Simulation summary

Calculations on holes in Th2AlH4 (I4/mcm) with HSE06 + SOC yield a 300 K Seebeck coefficient when doped to 1e+18 carriers per cubic centimeter of 4 μV K⁻¹, a 300 K Seebeck coefficient when doped to 1e+19 carriers per cubic centimeter of 4 μV K⁻¹, a 300 K Seebeck coefficient when doped to 1e+20 carriers per cubic centimeter of 4 μV K⁻¹ and a 300 K Seebeck coefficient when doped to 1e+21 carriers per cubic centimeter of 4 μV K⁻¹.
Calculations on mobile electrons in Zn<sub>2</sub>(BO<sub>3</sub>)(OH) (P2<sub>1</sub>, No. 4) with HSE06 + SOC yield a 300 K Seebeck coefficient when doped to 1e+18 carriers per cubic centimeter of -398 μV K⁻¹, a 300 K Seebeck coefficient when doped to 1e+19 carriers per cubic centimeter of -208 μV K⁻¹ and a 300 K Seebeck coefficient when doped to 1e+20 carriers per cubic centimeter of -66 μV K⁻¹.
With HSE06 + SOC, we obtain for free holes in Ca<sub>2</sub>AlSbO<sub>6</sub> (P2<sub>1</sub>/c, No. 14) a 300 K Seebeck coefficient when doped to 1e+18 carriers per cubic centimeter of 681 μV K⁻¹, a 300 K Seebeck coefficient when doped to 1e+19 carriers per cubic centimeter of 483 μV K⁻¹, a 300 K Seebeck coefficient when doped to 1e+20 carriers per cubic centimeter of 288 μV K⁻¹ and a 300 K Seebeck coefficient when doped to 1e+21 carriers per cubic centimeter of 126 μV K⁻¹.
With r2SCAN + SOC, we obtain for mobile electrons in SnTaF<sub>7</sub> (P2<sub>1</sub>/m, No. 11) (remark: The electrons are so heavy that they may hop rather than move in bands, which the calculation assumes) a 300 K Seebeck coefficient when doped to 1e+18 carriers per cubic centimeter of -678 μV K⁻¹, a 300 K Seebeck coefficient when doped to 1e+19 carriers per cubic centimeter of -481 μV K⁻¹, a 300 K Seebeck coefficient when doped to 1e+20 carriers per cubic centimeter of -287 μV K⁻¹ and a 300 K Seebeck coefficient when doped to 1e+21 carriers per cubic centimeter of -120 μV K⁻¹.